Task: estimate the HSE03+SOC result for calcium lanthanum nickel arsenide (CaLaNi₂As₂) [P-3m1].
Answer: density of states within about 0.2 eV of the Fermi level 0.243 states/eV per atom

Q: What does r2SCAN give for the (11-20) surface of PtNiAgAl₃ intermetallic [P3m1] (8.6-Å-thick slab)?
A: The density of states within about 0.2 eV of the Fermi level is 0.401 states/eV per atom.